- BaSrBiSb2 [Imm2]: r²SCAN+rVV10 cell volume (Z = 2) 349.4 Å³, volume per atom 34.94 Å³